Simulation summary

When K$_{2}$Pd$_{3}$S$_{4}$ in Fddd, No. 70 is calculated with DFT-r2SCAN, the cell volume is 1692 Å³ and the number of formula units Z is 8.

When AlRh in Cmmm, No. 65 is calculated with DFT-PBEsol, the cell volume is 52.50 Å³ and the number of formula units Z is 2.

We ran r2SCAN+D4 on AgCd$_{2}$Xe$_{2}$I$_{5}$ in Cm, No. 8 and found that its cell volume (Z = 4) is 1847 Å³.

When GeSiO$_{4}$ in Cmmm, No. 65 is calculated with DFT-PBEsol, the cell volume is 103.5 Å³ and the number of formula units Z is 2.

When In2GaSiS3 in P-3m1 is calculated with HSE06+D3, the cell volume (14 atoms) is 325.2 Å³.

When Fe$_{2}$Pd$_{3}$Ni in C2/m, No. 12 is calculated with EAM (force field), the cell volume (12 atoms) is 159.4 Å³.

When Si$_{5}$C$_{2}$Ge$_{2}$Sn in R3m, No. 160 is calculated with PET-MAD-S 1.6 (machine-learned potential), the cell volume (hexagonal axes) is 519.8 Å³ and the number of formula units Z is 3.

When TaRuCoAl in Pmmm, No. 47 is calculated with DFT-PBEsol, the cell volume is 54.59 Å³, the number of formula units Z is 1 and the volume per atom is 13.65 Å³.

We ran DFT-r2SCAN on Y$_{2}$NiGa in Amm2, No. 38 and found that its cell volume is 176.1 Å³, its number of atoms in the cell is 8 and its volume per atom is 22.01 Å³.

When sodium sulfhydrate (NaHS) in P2$_{1}$/m, No. 11 is calculated with DFT (LDA), the cell volume is 93.06 Å³ and the number of atoms in the cell is 6.

We ran DFT-r2SCAN on Ba3Cu2Ga in P3m1 and found that its cell volume (Z = 2) is 441.6 Å³ and its volume per atom is 36.80 Å³.

When Cs$_{4}$ZnSb$_{2}$ in R$\bar{3}$m, No. 166 is calculated with PET-OMAD-S (machine-learned potential), the cell volume (hexagonal axes, Z = 3) is 1058 Å³ and the volume per atom is 50.40 Å³.

When Zn$_{3}$TeSe$_{2}$O$_{4}$ in P2$_{1}$, No. 4 is calculated with r2SCAN+rVV10, the cell volume (80 atoms) is 1359 Å³.

When Y2PN2 in I4/mmm is calculated with DFT (LDA), the cell volume (10 atoms) is 161.0 Å³ and the volume per atom is 16.10 Å³.

We ran DFT-r2SCAN on BaMg$_{2}$V$_{2}$O$_{8}$ in I4$_{1}$/acd, No. 142 and found that its cell volume is 1303 Å³ and its number of formula units Z is 8.

We ran DFT-PBE on dizirconium silicide (Zr$_{2}$Si) in I4/mcm, No. 140 and found that its cell volume (Z = 4) is 233.0 Å³.